First-principles data

Crystal  Symmetry  System  Method  Remark  Result
MoNi gate electrode on a-SiO2  -  -  r2SCAN with HSE06 band edges  a learned potential made the glass; doubtful  hole barrier 5.003 eV
Ti3Mn  P4/mmm  -  DFT (r2SCAN)  The state that began with all its spins parallel has lost its moments, and lies 32 meV per spin above this order in r2SCAN, which is far less than parallel spins do in the model. So its spins don't follow the model, and none of these values can be relied on  Curie Weiss temperature -259 K
IrPdGa2  P4/mmm, tetragonal  -  DFT (r2SCAN)  -  shear modulus 54.6 GPa; Young's modulus 149 GPa; Poisson ratio 0.37; density 12.8 g/cm³; hydrostatic bulk modulus 190 GPa; universal anisotropy index 0.91
ordered In0.25Ga0.75As  P-43m, cubic  As_Ga defect, at the allowed chemical potentials that minimize its formation energy  r2SCAN+rVV10 with HSE06 band edges  -  formation energy with Fermi level at valence band top (charge +2) 0.63 eV; formation energy with Fermi level at valence band top (charge +1) 0.92 eV; formation energy with Fermi level at valence band top (charge 0) 1.59 eV; formation energy with Fermi level at valence band top (charge -1) 3.17 eV
SrMgPt2Zn  I-4m2, tetragonal  (100) face, 8.3 Å slab  DFT (LDA)  doubtful: it includes the strain energy of another functional's geometry  surface energy 1.38 J/m2
SrMo2(PO4)3  P-1, triclinic  -  r2SCAN+U shifted to the HSE06 gap  -  refractive index at long wavelengths 1.81; electronic permittivity 3.29; refractive index at 589 nm 1.81; birefringence at long wavelengths 0.104; birefringence at 589 nm 0.124; onset of direct absorption at 1 per μm 1.55 eV
Sr3Zn4Sn4  Immm, orthorhombic  -  DFT (r2SCAN)  -  calculated band gap with spin-orbit coupling 0.00 eV
MgZnBe6O8  I-4m2, tetragonal  -  DFT (r2SCAN)  -  strain at the best match to Ge(001) that keeps its symmetry 0.4 %; smallest cell that fits Ge(001) within 2% 32 Å²; strain at the best simple match to Ge(001) that keeps its symmetry 0.4 %; strain at the best simple match to Ge(001) 0.4 %
LaHCl2  P63/mmc, hexagonal  -  hybrid DFT (HSE06)  -  calculated least direct gap 5.69 eV; calculated band gap with spin-orbit coupling 5.69 eV
Cr2S3  P21/m, monoclinic  -  DFT (r2SCAN)  -  highest phonon frequency 390 cm-1; highest longitudinal phonon frequency at gamma 388 cm-1; mean phonon frequency 253 cm-1; Debye temperature of the mean phonon frequency 486 K; widest phonon gap 0 cm-1; zero point energy 47.1 meV/atom
Sr2ZnBiP  P21/m, monoclinic  La_Sr defect, at (0.23, 0.25, 0.97), Wyckoff 2e, for the growth condition that minimizes the defect's E_f  r2SCAN+rVV10 with HSE06 band edges  -  formation energy with Fermi level at valence band top (charge +1) 0.23 eV; formation energy with Fermi level at valence band top (charge 0) 0.88 eV
BaFeRhO6  P312, trigonal  -  r2SCAN+U  -  hole mass (in the ab plane) 13 m_e
Ba2AlRuO6  R-3m, rhombohedral  recoil-free γ-ray resonance absorption by ruthenium-99  DFT (r2SCAN)  -  isomer shift against Ru metal (Ru) 0.00 mm/s; quadrupole coupling (Ru) 0.00 mm/s; field gradient Vzz (Ru) 0.061 ×10²¹ V/m²; field gradient's asymmetry (Ru) 0.00
Cu2SiTe3  Cc  -  an independent-particle absorption spectrum (r2SCAN+rVV10, shifted to HSE06's gap)  -  calculated height of the onset of absorption above the band gap 0.18 eV; birefringence at 589 nm 0.756; refractive index at 589 nm 3.31
ε-InSe  -  -  r2SCAN with spin–orbit coupling  The undoped crystal's own electrons and holes change the coefficient by 10 μV/K or more up to 10¹⁸ per cm³ at 900 K, and the second set's often at heavier doping and lower temperature too. Those values hang on the gap, and on giving electrons and holes the same relaxation time. r2SCAN usually makes a gap too narrow. HSE06 gives these bands a gap of 1.13 eV  undoped Seebeck coefficient (a, 600 K) -611 μV/K; undoped Seebeck coefficient (a, 900 K) -418 μV/K; undoped Seebeck coefficient (c, 600 K) -18 μV/K
V on AlP(110)  -  -  r2SCAN with HSE06 band edges  this method failed a lab check: a barrier's change between two contacts on one III–V crystal; this method failed a lab check: a barrier's change between two nitrides or other such compounds on Si or Ge  electron barrier 0.529 eV; hole barrier 1.73 eV